Computed values

- BaCr2VO6 (Cmcm): r²SCAN+U bulk modulus 107 GPa
- BaSrMg$_{2}$In$_{2}$ (P-3m1, trigonal): r2SCAN bulk modulus 30 GPa
- VTeSe (C2/m, monoclinic): r²SCAN+rVV10 bulk modulus 34 GPa
- Rb2PbCr2O8 (R-3m): r2SCAN bulk modulus 43 GPa
- Ta$_{2}$CoSi$_{2}$ (P4/mbm, tetragonal): r2SCAN bulk modulus 227 GPa
- Mn$_{6}$Co$_{5}$Ga (Cmmm, orthorhombic): r2SCAN bulk modulus 152 GPa
- BaFeSi$_{4}$O$_{10}$ (P4/ncc, tetragonal): vdW-DF2 bulk modulus 82 GPa [expt.: bulk modulus = 62 GPa (gillespite I (tetragonal), single crystal, isothermal, static compression)]
- Fe$_{10}$Si (C2/m, monoclinic): PBEsol bulk modulus 220 GPa